Computed values

compound & space group & method & result \\
\hline
rhombohedral HfSn$_3$S$_8$ & R$\bar{3}$m, No. 166 & MACE-MPA-0 (machine-learned potential) & unit-cell volume (hexagonal axes, 36 atoms) 862.3 Å³; volume per atom 23.95 Å³ \\
Ti6IrPt & Pm-3 & r2SCAN & conventional cell volume 126.4 Å³; number of atoms in the cell 8 \\
trigonal CaMg$_5$Bi$_4$ & P$\bar{3}$m1, No. 164 & PBEsol & volume of the conventional unit cell 284.9 Å³; number of atoms in the cell 10 \\
hexagonal Mg$_2$Zr$_3$O$_8$ & P6$_3$mc, No. 186 & SevenNet-l3i5 (machine-learned potential) & unit cell volume 339.2 Å³; number of atoms in the cell 26 \\
orthorhombic Cu$_{12}$Sn$_3$Sb & Fmm2, No. 42 & PET-MAD-S 1.6 (machine-learned potential) & unit cell volume 905.5 Å³; number of atoms in the cell 64 \\
InAl2N3 & Cmc21 & PET-OMAD-S (machine-learned potential) & unit cell volume 285.6 Å³; number of formula units Z 4; volume per atom 11.90 Å³ \\
hexagonal ZrSiC$_2$ & P6$_3$mc, No. 186 & PET-OMAD-S (machine-learned potential) & cell volume V (Z = 2) 105.9 Å³ \\
triclinic KAsO$_3$ & P$\bar{1}$, No. 2 & r2SCAN & unit cell volume 528.0 Å³; number of atoms in the cell 30; volume per atom 17.60 Å³ \\